DFT results

Calculations on tetragonal TaSi$_{2}$ (tantalum disilicide) (#139) (element: Ta) with GGA-PBE yield an electric field gradient V$_{zz}$ at the Ta site of -2.49 10²¹ V/m², a tantalum quadrupole asymmetry parameter of 0.00, a C$_{Q}$(¹⁸¹Ta) of 191.10 MHz and a highest ¹⁸¹Ta NQR frequency of 40.90 MHz.